LaCu2Ag in R-3m by r²SCAN => unscreened Drude plasma frequency ħω_p 4.53 eV, lowest principal unscreened plasma frequency 2.95 eV, lowest plasmon energy 9.94 eV, −ε′/ε″ (633 nm) 0.43, total solar absorptance of an opaque surface 39 %, light transmittance τ$_v$ of a 10 nm layer 38 %
hexagonal Mg$_3$NiGa$_3$Ge$_2$ in P$\bar{6}$2m by r²SCAN => unscreened Drude plasma frequency ħω_p 4.62 eV, lowest principal unscreened plasma frequency 3.83 eV, lowest plasmon energy 15.14 eV, total solar absorptance of an opaque surface 37 %, light transmittance τ$_v$ of a 10 nm layer 10 %, spectral extent of optical hyperbolicity 0.00 eV